Calculations on LaZn2Ge2 (P4/nmm, No. 129) with r2SCAN yield an imaginary dielectric function ε2 (interband only) at 0.5 eV of 32, an imaginary dielectric function ε2 (interband only) at 0.75 eV of 36, an imaginary dielectric function ε2 (interband only) at 1 eV of 35, an imaginary dielectric function ε2 (interband only) at 1.25 eV of 28, an imaginary dielectric function ε2 (interband only) at 1.5 eV of 30 and an imaginary dielectric function ε2 (interband only) at 2 eV of 28.